DFT results

[r²SCAN] RbCuHfSe2S [#63]: rms displacement at 298 K (Hf, a) = 0.082 Å, rms displacement at 298 K (Hf, b) = 0.103 Å, rms displacement at 298 K (Hf, c) = 0.108 Å, rms displacement at 298 K (Se, a) = 0.089 Å, rms displacement at 298 K (Se, b) = 0.094 Å, rms displacement at 298 K (Se, c) = 0.094 Å
[r²SCAN] Na14Cd2O9 [#147]: rms displacement along one axis at 298 K (Na) = 0.114 Å, rms displacement along one axis at 298 K (Cd) = 0.091 Å, rms displacement along one axis at 298 K (O) = 0.099 Å
[r²SCAN] TaNbAgS4, isolated sheet: lattice constant a = 3.377 Å, height between the outermost atoms = 10.38 Å
[r²SCAN] Ti3Ni4Sb4 [#121]: formation energy = -0.6 eV per atom
[r²SCAN] ZrAlGe [#63]: field gradient Vzz (Zr) = 1.26 ×10²¹ V/m², field gradient's asymmetry (Zr) = 0.81, quadrupole coupling size (Zr) = 5.35 MHz, highest NQR line (Zr) = 1.46 MHz, field gradient Vzz (Al) = -0.17 ×10²¹ V/m², field gradient's asymmetry (Al) = 0.09
[r2SCAN with HSE06 band edges] PtSnTe [#29], v_{Te} defect: transition level above valence band (+2/+1) = 0.14 eV, transition level below conduction band (+2/+1) = 0.03 eV, transition level above valence band (+1/0) = 0.16 eV, transition level below conduction band (+1/0) = 0.01 eV
[r²SCAN] Na3SrB5O10 [#2]: electronic permittivity = 2.42, ionic permittivity = 4.89, refractive index = 1.56, birefringence = 0.044, reflectance below the gap = 0.047, electronic polarisability = 17.0 Å³ per formula unit
[HSE06] Pd3Sn2Te2 [P21/c]: computed band gap with spin-orbit coupling = 0.00 eV
[r²SCAN] LiHF2 [R-3m]: distance to the next valence band = 0.00 eV
[r²SCAN] LaY2RhPd2Al3 [Amm2], +3% uniaxial strain along [001]: longest distance from La to its first shell of neighbours = 3.399 Å
[r2SCAN+rVV10 with HSE06 band edges] LaBi3Te6 [P21/m], Bi vacancy, site 2e at 0.6 0.25 0.15: zero phonon line (hole capture at charge -2) = 0.66 eV, relaxation energy (hole capture at charge -2) = 0.39 eV, mean phonon energy (hole capture at charge -2) = 4 meV, lower bound on the Huang Rhys factor (hole capture at charge -2) = 105.3, classical barrier to nonradiative capture (hole capture at charge -2) = 0.05 eV
[r²SCAN] LuOs2Al10 [#63]: mean Bader charge (Lu) = 1.58 e, mean Bader charge (Os) = -6.46 e, mean Bader charge (Al) = 1.13 e
[HSE06] Sr2YPdO6 [#14]: computed least direct gap = 0.71 eV
[r²SCAN] Pd8InSb2 [#8]: states at the Fermi level = 0.38 per eV per atom
[r2SCAN+U] Rb2USi3O9 [#176]: magnetic moment = 0.0 μB per atom
[r2SCAN+rVV10] BiGa2O5 [#15]: computed least direct gap = 1.32 eV
[HSEsol] Pd5Sn, (110) film, about 9 Å thick ({111} on the underlying cubic axes), with Pt for the outermost Pd: computed band gap = 0.0 eV
[r²SCAN] Yb6Nb13C18 [#148]: bulk modulus = 232 GPa
[r²SCAN] (100) Y6RuRh5 surface [#65], Y6RuRh5-terminated, with Y6RuRh5 beneath: work function = 3.6 eV
[r²SCAN] Hf3Zr3FeTe2 [#189]: log moment slope with log volume = 2.54, hydrostatic bulk modulus = 120 GPa
[r2SCAN+rVV10] TlGeI3 [#62]: formation energy = -0.5 eV per atom
[r²SCAN] V2MoCr [#216]: mean Bader charge (V) = 0.47 e, mean Bader charge (Mo) = -0.74 e, mean Bader charge (Cr) = -0.20 e
[r²SCAN] Sc5CoRh2 [#55]: computed band gap = 0.0 eV
[r2SCAN+rVV10 with HSE06 band edges] BaSe3 [P-421m], I on Se's site, site 4e at 0.19 0.69 0.48, in the growth that favours it most: formation energy with Fermi level at valence band top (charge +1) = 0.57 eV, formation energy with Fermi level at valence band top (charge 0) = 1.54 eV, formation energy with Fermi level at valence band top (charge -1) = 2.96 eV
[r2SCAN+rVV10] Cu (111) (Fm-3m) on a CdSe (0001)A (P63mc) substrate, lattice match 2: shortest distance across = 2.68 Å, interface dipole = 0.610 eV
[PBEsol] Hf2TiSiC4 [P3m1], (11-20) surface, 8.5 Å film: computed smallest direct gap = 0.894 eV
[r2SCAN with spin–orbit coupling] CuPdSbSe3 [#19]: valence spin splitting = 35 meV, conduction spin splitting = 14 meV
[r²SCAN] HfFe2Si2 [#57]: shear modulus = 104 GPa, Young's modulus = 260 GPa
[r2SCAN with HSE06 band edges] AgZn contact on CdZnTe2 (110) (remark: this method failed its lab check): electron barrier = 0.64 eV, hole barrier = 0.84 eV
[the RPA on formation and cohesion (on r2SCAN's orbitals)] DyAl2Si [#63]: formation energy by the RPA = -0.40 eV per atom
[SevenNet-0 (machine-learned potential)] CaAs2 [#11] (remark: doubtful: it relaxed to a cell whose proportions differ from the given one's by over 8%; without LO-TO splitting): highest zone-center phonon = 232 cm⁻¹
[r2SCAN+U] (110) LiMnVF6 surface [#102], F-terminated, with 2 F beneath: surface energy = 0.5 J/m²